Cd5BeS3Te3 (space group Cm)
functional: r2SCAN
average distance between Cd and its 4 nearest neighbours: 2.693 Å